DFT results

crystal & space group & method & R(450 nm) [%] & R(550 nm) [%] & R(633 nm) [%] & R(650 nm) [%] \\
\hline
CaGaSn2 & I4/mmm, tetragonal & r²SCAN & 74 & 79 & 73 & 72 \\
Ti4AlGe6Si & I-4m2 & r²SCAN & 53 & 53 & 53 & 53 \\
HfCu2Ag & Fm-3m & r²SCAN & 36 & 39 & 64 & 64 \\
Ni8Al2P & Immm, orthorhombic & r²SCAN & 50 & 56 & 60 & 61 \\
ScNiRh2 & P4/mmm & r²SCAN & 57 & 53 & 60 & 61 \\
Co2NbIn & P4/mmm, tetragonal & r²SCAN & 54 & 51 & 53 & 53 \\
Sc3CuGa3 & C2/m, monoclinic & r²SCAN & 42 & 48 & 50 & 51 \\
CaPtGe & Imm2, orthorhombic & r²SCAN & 43 & 59 & 63 & 62 \\